AgRhTi4 in P4/mmm by SevenNet-0 (machine-learned potential) => unit cell volume 99.60 Å³, number of formula units Z 1, volume per atom 16.60 Å³